{"compound": "HgZnTe2", "space_group": "P3m1", "method": "r²SCAN", "volume of the unit cell [Å³]": 127.0, "number of atoms in the cell": 4}